DFT results

NaLiPu2S4 (Cmcm) / DFT-r2SCAN / E<sub>hull</sub>: 56 meV/atom / crystal binding energy relative to isolated atoms: 4.50 eV/atom / mass density: 5.65 g/cm^3 / formation enthalpy with spin-orbit coupling: -1.857 eV/atom